First-principles data

We ran revPBE on Ge1 O8 Si1 Sn2 (No. 1) and found that its cell volume (12 atoms) is 232.7 Å³.
When Hf1 S1 (No. 109) is calculated with DFT (PBEsol), the cell volume V is 133.0 Å³ and the number of atoms in the cell is 8.